First-principles data

According to r2SCAN+SOC, AgRu7 in P4/mmm has a formation energy of 0.23 eV/atom.
At the HSEsol level, Al3 Ge1 Li1 Sb2 in Imm2 shows a formation energy of -0.26 eV/atom.
According to MACE-MPA-0 (machine-learned potential), Bi2 Cu2 O4 S1 Se1 Ti1 in Cmcm has a formation energy of -1.23 eV/atom.
At the r2SCAN level, Ag1 Hf8 Rh3 in P4/mmm shows a formation energy of -0.51 eV/atom.